DFT results

Calculations on a neutral O monovacancy (V_O) in MgScAlO4 [R3m] with r2SCAN with the RPA's correction yield a RPA-corrected E_f(V_O) of 6.88 eV.
With r2SCAN with the RPA's correction, we obtain for a neutral O monovacancy (V_O) in spinel cobalt rhodium oxide a RPA-corrected E_f(V_O) of 3.51 eV.